With r²SCAN-L, we obtain for MgPd3 (space group #166) a unit-cell volume (hexagonal axes) of 185.9 Å³ and a number of atoms in the cell of 12.
With SCAN, we obtain for Ca3S4Sr (space group #123) a unit-cell volume of 194.4 Å³ and a number of formula units Z of 1.